Computed values

1. hexagonal Fr$_2$TeAt$_6$ [P6$_3$mc]: r2SCAN+rVV10 magnetic moment per formula unit 0.00 μB